[r²SCAN] Y3Co in Pnma: magnetic moment per formula unit = 0.00 μB
[r²SCAN] Na2ZnRh2O6 in C2/m: total spin moment = 2.00 μB per formula unit